Calculated properties

kesterite SnBeCu$_2$Se$_4$ / r²SCAN+rVV10 / shear elastic modulus 31 GPa / Young's modulus of elasticity 81 GPa
L21 GaMnRu$_2$, (100) surface, outermost layer 2 Ru, subsurface MnGa / r²SCAN / work function 4.1 eV
NaAsS2 in C2/c, (001) surface, 13.7 Å film / r²SCAN+rVV10 / E$_{vac}$ − E$_{CBM}$ 3.9 eV
C8H14B2F8N2 in P21/c / r²SCAN+rVV10 / electron density-of-states effective mass 8.6 m_e / effective density of states in the conduction band at 300 K 6.4e+20 cm⁻³ / energy separation to the next conduction band 0.00 eV / effective mass of a hole (m*$_h$) 33 m_e / m$_{dh}$* 13 m_e / N$_v$ at 300 K 1.2e+21 cm⁻³